Computed values

potassium lutetium double tungstate (KLuW2O8) (space group C2/c) by LDA (remark: the highest of several in any direction) → νLO(Γ) 941 cm-1
wurtzite beryllium monoxide (space group P63mc) by r²SCAN (remark: the highest of several in any direction) → νLO(Γ) 1106 cm-1 [expt.: zone-centre LO phonon = 1095 cm⁻¹ (wurtzite (bromellite), A1)]
wulfenite (lead molybdenum oxide) by r²SCAN+D4 (remark: the highest of several in any direction) → νLO(Γ) 896 cm-1